DFT results

formula; symmetry; theory; shear modulus G [GPa]; tensile modulus [GPa]; lateral contraction ratio ν; theoretical density [g/cm^3]; modulus of hydrostatic compression [GPa]; universal anisotropy index (5G_V/GR + KV/KR − 6)
K3Nd(C2O4)3·3H2O; P-1, triclinic; r²SCAN+rVV10; 12.5; 32.9; 0.32; 2.61; 29.1; 1.4